First-principles data

| Compound | Symmetry | Case | Method | Remark | Result |
|---|---|---|---|---|---|
| rhombohedral LiTbSe2 | R-3m | substitutional fluorine on the selenium site, at the chemical potential limit most favorable to the defect | r²SCAN with HSE06 band edges | further charges may be stable | E_form at the VBM (q = +1) -1.20 eV; E_form at the VBM (q = 0) 1.09 eV |
| tetragonal strontium hafnate | I4/mcm | substitutional thulium on the hafnium site | r²SCAN, against HSE06's band edges | - | acceptor transition level relative to the valence band maximum 0.86 eV; deepest defect level measured from the nearest band edge 0.86 eV |